Computed values

| Compound | Space group | Theory | 2p-projected electron count per B site in the occupied bands | Occupied B 2p band center relative to the Fermi level [eV] |
|---|---|---|---|---|
| orthorhombic Rh5La2B4 | Fmmm | r²SCAN | 2.3 | -4.18 |